Calculations on Sc2H2O (#164) with DFT-r2SCAN yield a density of 3.75 g/cm³, an E_compound − E_competing phases of -12 meV atom⁻¹, an atomization energy per atom of 4.86 eV per atom and a DOS at the Fermi level of 0.17 per eV per atom. With DFT-r2SCAN, we obtain for Nb3Ru (P4/mmm) a density of 9.44 g/cm³, an E_compound − E_competing phases of -23 meV atom⁻¹, an atomization energy per atom of 6.65 eV per atom and a DOS at the Fermi level of 0.47 per eV per atom. Calculations on NaInTe2 (R-3m) with DFT-PBE yield a density of 5.23 g/cm³, an atomization energy per atom of 2.59 eV per atom and a DOS at the Fermi level of 0.07 per eV per atom. Calculations on CuAuTe4 (P2/c) with r2SCAN+rVV10 yield a density of 8.00 g/cm³, an E_compound − E_competing phases of -12 meV atom⁻¹, an atomization energy per atom of 3.06 eV per atom and a DOS at the Fermi level of 0.07 per eV per atom. Experiment gives CuAuTe4 (kostovite, Pma2) a density of 7.94 g/cm³ (calculated from cell). With DFT-r2SCAN, we obtain for Sr2GaSbO6 (#148) a density of 6.30 g/cm³, an E_compound − E_competing phases of -13 meV atom⁻¹ and an atomization energy per atom of 5.07 eV per atom. Experimentally, Sr2GaSbO6 (tetragonal, I4/m) has a density of 6.22 g/cm³. Calculations on NiSi2P3 (Cm) (no spin) with DFT-r2SCAN yield a density of 3.37 g/cm³, an atomization energy per atom of 4.31 eV per atom and a DOS at the Fermi level of 0.067 per eV per atom. With DFT-r2SCAN, we obtain for Rb2MoRu3As4 (#21) a density of 6.26 g/cm³, an atomization energy per atom of 4.13 eV per atom and a DOS at the Fermi level of 0.66 per eV per atom. Calculations on zinc cyanamide (#160) with DFT-r2SCAN yield a density of 3.57 g/cm³, an E_compound − E_competing phases of 62 meV atom⁻¹ and an atomization energy per atom of 4.75 eV per atom. Calculations on sodium triniobate (#49) with DFT-r2SCAN yield a density of 5.48 g/cm³, an E_compound − E_competing phases of 121 meV atom⁻¹ and an atomization energy per atom of 6.32 eV per atom. Calculations on RbHgSbSe3 (#14) with r2SCAN+rVV10 yield a density of 5.79 g/cm³, an E_compound − E_competing phases of -1 meV atom⁻¹ and an atomization energy per atom of 2.71 eV per atom. Calculations on Cr2S2Cl (#62) with r2SCAN+rVV10 yield a density of 3.67 g/cm³, an E_compound − E_competing phases of 38 meV atom⁻¹, an atomization energy per atom of 4.11 eV per atom and a DOS at the Fermi level of 0.46 per eV per atom. Calculations on ScTiSi (#129) with DFT-PBEsol yield a density of 3.80 g/cm³ and a DOS at the Fermi level of 0.83 per eV per atom.